DFT results

Crystal	Symmetry	System	Method	Cost of the cheapest exchange of two atoms by a learned potential, in cells that it relaxed and DFT didn't [eV]	Height of the lowest other order in the smallest cells, or in any if it lies clearly below the crystal, by a learned potential, in cells that it relaxed and DFT didn't [meV per atom]
Ir2FeNaO8	No. 13	pair: Fe Na	a learned potential	1.48	20